Q: What does r²SCAN give for KPt2Si (P-3m1)?
A: The net spin moment is 0.00 μB per atom.

Q: What does PBE give for MnFeAs (F-43m)?
A: The net spin moment is 0.67 μB per atom.

Task: estimate the PBE+D3(BJ) result for a sheet of VTeSe (two layers, turned 180°, Se over V).
Answer: net spin moment 0.30 μB per atom

Task: estimate the r²SCAN result for LaScF6 (R-3m).
Answer: net spin moment 0.00 μB per atom

Task: estimate the HSE06 result for Cs2Te5 (Cmcm).
Answer: net spin moment 0.00 μB per atom

Q: What does PBE give for RbCaU2S4 (R-3m)?
A: The net spin moment is 0.74 μB per atom.

Q: What does r2SCAN+rVV10 give for Ba2IrTaSe6 (P-3m1)?
A: The net spin moment is 0.00 μB per atom.

Task: estimate the r²SCAN result for MnReNi4In2 (P4/mmm).
Answer: net spin moment 0.68 μB per atom